MoSi2/Si (100) interface, with segregated Zr by r2SCAN with HSE06 band edges (remark: this method failed its lab check) -> Schottky barrier Φ_n 0.52 eV, Schottky barrier Φ_p 0.60 eV
ordered Mg0.5Zn0.5Se (Pmn21) by PBEsol -> volume per atom 24.8 A^3/atom
AgZnGaSe3 (C2221), temperature: 300 by r2SCAN -> r2SCAN Boltzmann-transport lattice thermal conductivity κ_l along the best-conducting direction at 300 K 1.80 W/m-K, directionally averaged lattice thermal conductivity κ_l at 300 K for a monoisotopic composition (Peierls–Boltzmann equation, r2SCAN) 1.59 W/m-K, proportion of heat-carrying phonon scattering due to four-phonon interactions in an r2SCAN BTE calculation at 300 K 26.2 %, Λ_50 at 300 K (phonon BTE, r2SCAN) 28.0 nm, r2SCAN phonon thermal conductivity in the a direction at 300 K from Boltzmann transport theory 1.31 W/m-K, b-axis lattice thermal conductivity at 300 K from the Boltzmann transport equation with r2SCAN 1.63 W/m-K
Pd(001) on Bi2O3(010) (bismite structure) by r2SCAN+rVV10 (remark: this method failed a lab check: a work of adhesion's change between two substrates) -> ideal work of separation 1.12 J/m², work of adhesion (capped at twice the metal surface energy) 1.12 J/m², wetting angle 118 deg
Pt(001) on Zr-ended SrZrO3(010) (orthorhombic perovskite structure) by r2SCAN+rVV10 with HSE06 band edges -> Schottky barrier Φ_n 2.46 eV
SnAg8Mg2 (C2/m) by r2SCAN -> bandwidth of hyperbolic dispersion 0.00 eV, average interband ε₂ between 800 and 2500 nm 44
AlCu3Nb2 (P63/mmc) by r2SCAN -> stiffness coefficient c11 272 GPa, stiffness coefficient c12 136 GPa, stiffness coefficient c13 115 GPa, stiffness coefficient c33 298 GPa, stiffness coefficient c44 88.0 GPa
C4H4N8O2 (P21/c), at 6 GPa by PET-OMAD-S+D3(BJ) (machine-learned potential) (remark: without LO-TO splitting) -> maximum zone-center phonon frequency (no LO-TO splitting) 3223 cm⁻¹
BiSc2SbO8 (Cmmm) by r2SCAN -> volume per atom 12.3 A^3/atom
U2BaO7 (I41/amd) by r2SCAN with spin–orbit coupling (remark: The holes are so heavy that they may hop rather than move in bands, which the calculation assumes) -> Seebeck coefficient S of the undoped material at 900 K 214 μV/K
CuRh3Y2 (R-3m) by PBEsol -> K_0 155 GPa
Mn2CoO6 (C2/m) by r2SCAN with spin–orbit coupling -> Co orbital magnetic moment (spin quantization axis along [1 0 −0.02]) 0.024 Bohr magnetons, Mn orbital magnetic moment (spin quantization axis along [1 0 −0.02]) -0.015 Bohr magnetons, Co orbital magnetic moment (spin quantization axis along [0.16 0 1]) 0.057 Bohr magnetons, Mn orbital magnetic moment (spin quantization axis along [0.16 0 1]) -0.015 Bohr magnetons
Ba2ScSbO6 (Fm-3m), electrons by r2SCAN with spin–orbit coupling -> maximum PF/τ at 300 K 9.4 ×10¹⁰ W/(m K² s), maximum PF/τ at 600 K 25 ×10¹⁰ W/(m K² s), maximum PF/τ at 900 K 44 ×10¹⁰ W/(m K² s)
α-quartz SiO2 (P3221), Ga on Si's site next to Hf on Si's site by HSE06 (remark: Ga_Si–Hf_Si(+1) has rearranged away from the named sites; the host may rearrange around Ga_Si–Hf_Si(+1); shallow levels aren't counted) -> highest stable charge state q_max 1 e
Cr2S3Se (P3m1) by HSE12 -> calculated energy gap 0.80 eV
RhLa3O6 (R-3) by r2SCAN with spin–orbit coupling (remark: The undoped crystal's own electrons and holes change the coefficient by 10 μV/K or more up to 10¹⁸ per cm³ at 900 K, and the second set's often at heavier doping and lower temperature too. Those values hang on the gap, and on giving electrons and holes the same relaxation time. r2SCAN usually makes a gap too narrow. HSE06 gives these bands a gap of 3.23 eV; The holes are so heavy that they may hop rather than move in bands, which the calculation assumes) -> Seebeck coefficient S of the undoped material at 900 K -617 μV/K
Ti2Tb2O7 (Fd-3m) by r2SCAN -> frequency of the strongest IR mode 165 cm⁻¹, intensity of the strongest IR band 4742 km/mol, total infrared intensity 19032 km/mol, highest polar LO phonon frequency 719 cm⁻¹
VMg2CaO4 (Cmmm) by PET-OMat-S (machine-learned potential) (remark: not the ground state) -> K_0 134 GPa
SnHfSSe3 (Pm), isolated sheet, 1 layer by rVV10 -> cleavage energy E_cl 0.36 J/m²
CuIrCo2Zr8 (C222) by r2SCAN -> average Bader charge of Zr 0.88 e, average Bader charge of Co -1.53 e, average Bader charge of Ir -2.41 e, average Bader charge of Cu -1.54 e
Al3Mn4Sc2C3 (C2/c) by r2SCAN -> stiffness coefficient c44 111 GPa, stiffness coefficient c55 111 GPa, stiffness coefficient c66 121 GPa, stiffness coefficient c15 1.2 GPa, stiffness coefficient c25 -1.6 GPa, stiffness coefficient c35 -2.2 GPa
MnMg2O3 (Immm) by r2SCAN+U -> shear modulus 105 GPa, tensile modulus 260 GPa, ν 0.24, calculated density 4.24 g cm⁻³, bulk modulus −V(∂P/∂V) 164 GPa, Ranganathan–Ostoja-Starzewski anisotropy index 0.19
Na4PbS4 (P-421c) by r2SCAN shifted to the HSE06 gap -> calculated absorption onset relative to the band gap 0.07 eV, lowest photon energy with direct absorption coefficient α_dir ≥ 10 μm⁻¹ 2.82 eV, α_dir(589 nm) 0.00 per μm, ideal solar cell efficiency η (thickness L = 0.5 μm, direct absorption) 13.0 %
Co2Sr3O4Cl2 (I4/mmm) by r2SCAN+U -> calculated minimum direct band gap 2.33 eV
Ga2InTeSe2 (P3m1), neutral gallium vacancy (V_{Ga}) (next to 1 In and 3 Se), 48-atom cell, from the pure elements by LDA (remark: doubtful: it includes the strain energy of another functional's geometry) -> E_f 2.28 eV
trigonal BaMg2Bi2 (0001)/cubic BAs (110) heterojunction by r2SCAN+rVV10 with HSE06 band edges -> CBO (BaMg2Bi2 − BAs) -0.69 eV
RhGaMgO4 (P4122), at 300 K by r2SCAN -> third- to second-order force ratio F_3/F_2 in percent at classical thermal displacements 14, four-phonon scattering as a percentage of all scattering of heat-carrying phonons 3, coherence contribution to lattice thermal conductivity in percent 1
SnLiN (C2/m) by r2SCAN+rVV10 -> bare plasma frequency ω_pl 0.67 eV, √⟨v_F²⟩ 2.63 ×10⁵ m/s, product of electrical resistivity ρ and carrier mean free path λ 356 ×10⁻¹⁶ Ω m², plasma frequency along the direction where it is lowest 0.48 eV, ω_p,max 0.94 eV, product of bulk resistivity and mean free path (ρ_0λ) along the optimal axis 186 ×10⁻¹⁶ Ω m²
ZrCaN2 (I41/amd), (100) slab by r2SCAN -> valence band maximum below the vacuum level 3.35 eV
TlDySe2 (R-3m) by r2SCAN+rVV10 -> E_f -1.61 eV per atom
La2CrRh3As4 (P-4m2) by r2SCAN -> logarithmic volume derivative of the magnetic moment 1.01, bulk modulus −V(∂P/∂V) 123 GPa
CuScTe2 (C2/m) by r2SCAN+rVV10 -> stiffness coefficient c46 -7.2 GPa